SnSi3 (P-3m1) was studied in RPBE, where its volume of the conventional unit cell equals 196.8 Å³ and its number of formula units Z equals 2. Within r2SCAN+rVV10, manganese molybdenum sulfide (MnMoS₄) (P6̄m2) is found to have a cell volume of 106.7 Å³, a number of atoms in the cell of 6 and a volume per atom of 17.78 Å³. Within r2SCAN+U, CMnO₃ (P2/c) is found to have a cell volume V (10 atoms) of 107.2 Å³. Within r2SCAN meta-GGA, scandium hafnium zirconium nitride (Sc₂HfZr₅N₈) (I4/mmm) is found to have a unit cell volume of 378.7 Å³ and a number of atoms in the cell of 32. Within r2SCAN meta-GGA, zirconium tantalum silicide (Zr₃TaSi₂) (Fmm2) is found to have a unit cell volume (24 atoms) of 440.4 Å³. CrRu4 (I4/m) was studied in GGA-PBEsol, where its volume of the conventional unit cell (10 atoms) equals 130.3 Å³. MnBi (P63/mmc) was studied in GGA-PBE, where its unit-cell volume (4 atoms) equals 95.29 Å³ and its volume per atom equals 23.82 Å³. Within GGA-PBE, gadolinium gallium oxide (GdGa₃O₆) (R3) is found to have a conventional cell volume (hexagonal axes, Z = 3) of 335.2 Å³.